crystal & symmetry & case & theory & remark & result \\
\hline
Rb6Au2I3Br & C2/m & - & r2SCAN+rVV10 & - & cell volume per atom 44 Å^3/atom \\
(1-10)-oriented Gd8Ga7BO24 surface & P-1 & - & DFT (r2SCAN) & perhaps lowered by a distortion & surface energy γ 1.0 J/m2 \\
MnSnS3 & Pnma & - & r2SCAN+rVV10 & without LO-TO splitting & highest phonon wavenumber at q = 0 (without LO–TO splitting) 342 cm-1 \\
CrFe3Ni12 & P4/mmm & - & r2SCAN+SOC & - & MAE density 0.15 MJ/m³; MCA energy 0.010 meV per magnetic atom; magnetocrystalline anisotropy field μ₀H_A 0.28 T; magnetic hardness parameter κ 0.32; theoretical limit of the magnetic energy product (BH)_max 240 kJ/m³; μ₀M_spin 1.36 T \\
GaS & C2/m & - & r2SCAN+rVV10 & - & valence-band density-of-states effective mass 2.4 mₑ; effective density of states for holes at T = 300 K 9.2e+19 cm⁻³; valence-band separation Ev1 − Ev2 0.01 eV \\
V3CoNi2 & P4/mmm & - & DFT (r2SCAN) & - & ħω_p 4.93 eV; rms electron group velocity at EF 3.38 ×10⁵ m/s; resistivity–mean free path product (ρλ) 7.48 ×10⁻¹⁶ Ω m²; lowest plasma frequency ωp 3.50 eV; maximum plasma energy ħω_p 5.51 eV; best-axis ρλ 5.98 ×10⁻¹⁶ Ω m² \\
GePbC2 & P3m1 & under an applied pressure of 4 GPa & r2SCAN+rVV10 & - & unit-cell parameter a 3.252 Å; unit cell dimension c 25.59 Å; ρ 8.611 g/cc; ⟨dNN⟩ 1.989 Å; distance from carbon to the closest atom in its first coordination shell 1.520 Å; maximum distance from C to its first-shell neighbors 2.284 Å \\
WRh2Pd & Pmmn & - & DFT (r2SCAN) & - & Re(ε) at 633 nm 14; imaginary permittivity ε″ at 633 nm 36 \\
Ti2VRh9 & P-3m1 & - & MS-PBEl & - & N(E) within ~0.4 eV of EF 0.713 states/eV per atom; mixing energy relative to TiRh3 and VRh3 in the Pm-3m structure -6.983 meV/atom \\
KCrSnS4 & Pm & at T = 600 K & DFT (r2SCAN) & - & intragrain lattice thermal conductivity along a for a grain size of 100 nm 1.5 W m-1 K-1; b-axis κph within one 100 nm crystallite 2.1 W m-1 K-1; lattice thermal conductivity κL of an individual 100 nm crystallite along the c axis 0.48 W m-1 K-1 \\
Cd2SnSiP4 & I-4 & biaxially strained by -1.2% in the (110) plane & DFT (r2SCAN) & - & cell volume per atom 23 Å^3/atom \\
Ir6InAl & P4/mmm & - & hybrid DFT (HSE06) & - & cell volume per atom 15 Å^3/atom \\
AgZnInSe3 & Cm & temperature: 300 & Boltzmann equation in PET-MAD, on a structure that the potential relaxed and DFT didn't & - & average phonon thermal conductivity at 300 K from Boltzmann transport with an ML potential 1.71 W m-1 K-1; κL along the highest-κL direction (BTE, MLIP, 300 K) 1.84 W m-1 K-1; lowest directional lattice thermal conductivity at 300 K from the Boltzmann transport equation with a machine-learning interatomic potential 1.59 W m-1 K-1; lattice thermal conductivity anisotropy ratio κ_max/κ_min at 300 K (BTE, machine-learned potential) 1.16; average isotopically pure lattice thermal conductivity at 300 K (BTE, machine-learning potential) 1.72 W m-1 K-1; mean relative phonon linewidth at 300 K (BTE, machine-learning potential) 4.35 % \\
BaAg6Sb2 & P4/mmm & - & DFT (r2SCAN) & - & electronic density of states at the Fermi level N(EF) 0.24 per eV per atom \\
Ba4AlSbO8 & Cmmm & at T = 300 K & DFT (r2SCAN) & - & intragrain lattice thermal conductivity along a for a grain size of 100 nm 3.7 W m-1 K-1; b-axis κph within one 100 nm crystallite 2.4 W m-1 K-1; lattice thermal conductivity κL of an individual 100 nm crystallite along the c axis 3.6 W m-1 K-1 \\
AuInGeS4 & I-4 & - & DFT (PBEsol) & - & second-order elastic constant C11 49.08 GPa; second-order elastic constant C12 21.01 GPa; second-order elastic constant C13 33.82 GPa; second-order elastic constant C33 55.99 GPa; isotropic shear modulus μ (Hill approximation) 12.85 GPa \\
a-Ta0.36Zr0.28Y0.2Sc0.16Ox & - & - & r2SCAN+rVV10 & a learned potential made the glass & phonon heat capacity Cv(100 K) in the harmonic approximation 0.156 kJ/(kg K); phonon heat capacity Cv(150 K) in the harmonic approximation 0.238 kJ/(kg K); phonon heat capacity Cv(200 K) in the harmonic approximation 0.301 kJ/(kg K); phonon heat capacity Cv(250 K) in the harmonic approximation 0.348 kJ/(kg K); phonon heat capacity Cv(300 K) in the harmonic approximation 0.383 kJ/(kg K); phonon heat capacity Cv(400 K) in the harmonic approximation 0.427 kJ/(kg K) \\
GeSi2As4 & I-42m & at T = 600 K & DFT (r2SCAN) & - & phonon frequency below which 50% of the heat is carried for a grain size of 100 nm 72 cm-1; phonon frequency below which 90% of the heat is carried for a grain size of 100 nm 133 cm-1 \\
HfRu2Te6 & R-3m & - & r2SCAN+rVV10 & - & cell volume per atom 27 Å^3/atom \\
ZnGa3Al4 & Pmna & - & DFT (r2SCAN) & - & electron occupation of the 3d subshell per zinc atom 9.9; occupied Zn 3d band center relative to the Fermi level -7.96 eV; electron occupation of the 4s subshell per gallium atom 1.2; occupied Ga 4s band center relative to the Fermi level -5.81 eV; electron occupation of the 4p subshell per gallium atom 2.2; occupied Ga 4p band center relative to the Fermi level -4.53 eV \\
Cs2AgPuCl6 & Fm-3m & - & r2SCAN+U & - & absolute local spin moment on Pu including SOC 4.54 Bohr magnetons; net μ_spin (SOC) 4.85 μB per formula unit \\
Cr2Co & Fd-3m & -0.5% biaxial strain in the (111) plane & mBEEF & - & cell volume per atom 11 Å^3/atom \\
Sc3Rh2IrSn3 & P-62m & - & DFT (r2SCAN) & - & σ_abs/V for a small spherical nanoparticle in water at λ = 400–700 nm 11 μm²/μm³; σ_abs/V for a small spherical nanoparticle in water at λ = 700–1350 nm 5.7 μm²/μm³ \\
La2Zr2O7 & C2/m & interstitial H & r2SCAN with HSE06 band edges & - & (1+/1-) thermodynamic transition level above the valence band edge 3.83 eV; (1+/1-) thermodynamic transition level below the conduction band edge 1.80 eV \\
Ca2Ir2Cu & Immm & - & DFT (r2SCAN) & - & electrical resistivity along the a axis at 300 K 34 μΩ cm; ρ (I ∥ b) at 300 K 4.0 μΩ cm; ρ (I ∥ c) at 300 K 55 μΩ cm \\
Fe5Pt6Ga & Immm & - & DFT (r2SCAN) & - & absolute local spin moment on Fe including SOC 3.30 Bohr magnetons; absolute local spin moment on Pt including SOC 0.36 Bohr magnetons; net μ_spin (SOC) 18.02 μB per formula unit \\
Na3PaO4 & Cmmm & - & DFT (r2SCAN) & - & valence-band separation Ev1 − Ev2 0.67 eV \\
Ca2Ni2Ge & Fdd2 & - & DFT (r2SCAN) & - & cell volume per atom 19 Å^3/atom \\
Sr4CeHfO8 & P2/m & - & DFT (r2SCAN) & - & valence-band separation Ev1 − Ev2 0.09 eV \\
MnRhSe2 & Pmm2 & at 300 K & r2SCAN+rVV10 & metallic, and in good metals electrons carry most of the heat; the lattice part leaves out scattering by electrons, so may be too high & κph 2.4 W m-1 K-1; monoisotopic lattice thermal conductivity 2.4 W m-1 K-1; κph with boundary scattering for 100 nm grains 1.8 W m-1 K-1; phonon thermal diffusivity 1.2 mm²/s; CV per unit volume 1.91 MJ/(m³ K); anharmonic linewidth/frequency (heat-capacity-weighted, %) 3.3 \\
CoFeAlS4 & P4122 & - & DFT (r2SCAN) & - & rate of change of the band gap with pressure -9.0 meV/GPa; computed volumetric deformation potential of the energy gap 0.90 eV; computed aV (lowest direct gap) 0.85 eV; d ln M/d ln V 0.28; incompressibility K 99.9 GPa \\
Ru2Al3 & I4/mmm & Li dopant on an Al site (next to 6 Al and 8 Ru), 1 out of 15 & DFT (r2SCAN) & - & N(E) within ~0.4 eV of EF 0.412 states/eV per atom \\